YNaSSe (R3m), under +3% shear between [0001] and [1-100] by DFT-LDA -> onset of the high-absorption region (α ≥ 10/μm) 2.769 eV, R at 589 nm 24.02 %, real part of the complex refractive index at 589 nm 2.922, k at 589 nm 0.000, real part of the complex refractive index at 193 nm 2.051, k at 193 nm 2.068
Ga6InP4Sb3 (Cm), uniaxially strained by +1.5% along [010], zero transverse strain by r2SCANh -> onset of the high-absorption region (α ≥ 10/μm) 2.284 eV, R at 589 nm 35.12 %, real part of the complex refractive index at 589 nm 3.876, k at 589 nm 0.351, real part of the complex refractive index at 193 nm 1.384, k at 193 nm 2.825
CaSb2O4 (C2/m) by r2SCAN meta-GGA -> onset of the high-absorption region (α ≥ 10/μm) 3.749 eV, R at 589 nm 15.66 %, real part of the complex refractive index at 589 nm 2.310, k at 589 nm 0.000, real part of the complex refractive index at 193 nm 2.041, k at 193 nm 1.338
SnGeSe4 (P2221), 2:2 superlattice by DFT (PBEsol) -> onset of the high-absorption region (α ≥ 10/μm) 1.820 eV, R at 589 nm 38.16 %, real part of the complex refractive index at 589 nm 3.729, k at 589 nm 1.325, real part of the complex refractive index at 193 nm 1.590, k at 193 nm 2.158
YS2 (Immm) by HSE06 hybrid DFT -> onset of the high-absorption region (α ≥ 10/μm) 3.870 eV, R at 589 nm 19.90 %, real part of the complex refractive index at 589 nm 2.610, k at 589 nm 0.000, real part of the complex refractive index at 193 nm 2.309, k at 193 nm 1.952
Li2AlGaSe4 (I-4) by r2SCAN meta-GGA -> onset of the high-absorption region (α ≥ 10/μm) 3.601 eV, R at 589 nm 17.54 %, real part of the complex refractive index at 589 nm 2.441, k at 589 nm 0.000, real part of the complex refractive index at 193 nm 2.383, k at 193 nm 1.892
Ta2InYO8 (P2) by DFT (PBEsol) -> onset of the high-absorption region (α ≥ 10/μm) 4.232 eV, R at 589 nm 16.01 %, real part of the complex refractive index at 589 nm 2.334, k at 589 nm 0.000, real part of the complex refractive index at 193 nm 2.002, k at 193 nm 1.449
CuBSSe (Cc), biaxially strained by +1.6% in the (100) plane by mBJ -> onset of the high-absorption region (α ≥ 10/μm) 3.029 eV, R at 589 nm 25.07 %, real part of the complex refractive index at 589 nm 3.006, k at 589 nm 0.001, real part of the complex refractive index at 193 nm 2.753, k at 193 nm 1.369